MnFeSb [F-43m, cubic]
functional: r²SCAN
volume of the unit cell: 217.3 Å³
number of formula units Z: 4
volume per atom: 18.11 Å³